Al3FeTi2 in R-3m, No. 166
functional: MVS
total magnetic moment per formula unit: 4.27 μB

Al3Fe2Ca2Ba2 in P63/mmc, No. 194
functional: GGA-PBE
total magnetic moment per formula unit: 0.00 μB

K2Li3Mn3O8 in C2
functional: r²SCAN+U
total magnetic moment per formula unit: 2.00 μB

Co5CeAs3 in Cmcm, No. 63
functional: GGA-PBE
total magnetic moment per formula unit: 0.15 μB

Cs3UI6 in P42/m
functional: r²SCAN+U
total magnetic moment per formula unit: 3.0 μB

Ni2NdAs2 in I4/mmm, No. 139
functional: r²SCAN
remark: 4f moments left out
total magnetic moment per formula unit: 0.00 μB

LiNi2Si2 in I4/mmm
functional: GGA-PBEsol
total magnetic moment per formula unit: 0.00 μB

CuRbSe2 in P4/mbm, No. 127
functional: r²SCAN
total magnetic moment per formula unit: 0.00 μB

Pd7NiTe in Amm2, No. 38
functional: r²SCAN
remark: the magnetic order is undecided
total magnetic moment per formula unit: 1.92 μB

Pd4Ru3CoSi4 in I-42m, No. 121
functional: AM05
remark: another spin order may be lower
total magnetic moment per formula unit: 1.57 μB

Cu3Si4O12 in Im-3, No. 204
functional: HSE06
remark: another spin order may be lower
total magnetic moment per formula unit: 1.00 μB

Rh3Pt12Co in P4/mmm, No. 123
functional: GGA-PBEsol
total magnetic moment per formula unit: 3.53 μB

CuZrHfSi4 in Cmcm, No. 63
functional: r²SCAN
total magnetic moment per formula unit: 0.00 μB

V4Mn3Ni3O16 in R32, No. 155
functional: r²SCAN+U
remark: the magnetic order is undecided
total magnetic moment per formula unit: 6.00 μB

PbPu3 in P4mm, No. 99
functional: HSE06
total magnetic moment per formula unit: 0.00 μB

K3Zr2Cl9 in P63/m
functional: HSEsol
total magnetic moment per formula unit: 0.00 μB